First-principles data

Task: estimate the r2SCAN result for Nb6RuZn (P4/mmm).
Answer: density ρ 8.83 g/cm3, energy above the convex hull of competing phases 119 meV/atom, atomization energy per atom 5.86 eV per atom and DOS(EF) 1.00 per eV per atom

Q: What does r2SCAN give for TaSi3CGe3 (P3m1)?
A: The density ρ is 5.506 g/cm3, the mean nearest-neighbour (NN) spacing is 2.220 angstrom, the cell length a is 3.783 angstrom, the lattice parameter c is 12.05 angstrom and the mean distance between the tantalum site and the 3 closest atoms is 2.185 angstrom.

Q: What does r2SCAN give for In3Ti2N5 (I4/mmm)?
A: The density ρ is 7.34 g/cm3, the energy above the convex hull of competing phases is 374 meV/atom, the atomization energy per atom is 4.53 eV per atom and the DOS(EF) is 0.28 per eV per atom.

Task: estimate the r2SCAN+rVV10 result for amorphous (In2O3)0.79(Ga2O3)0.21 (remark: a learned potential made the glass).
Answer: density ρ 6.68 g/cm3